Calculated properties

Compound	Space group	Functional	Electron effective mass parallel to the layers [m0]	Conduction-band density-of-states effective mass [m0]	CB effective density of states at 300 K [per cm³]	Energy offset of the next same-spin conduction band [eV]	Hole effective mass [m0]	Intralayer hole effective mass [m0]
C14H12F2MnO6	P21/c	r2SCAN+rVV10	2.4	2.6	1e+20	0.00	31	21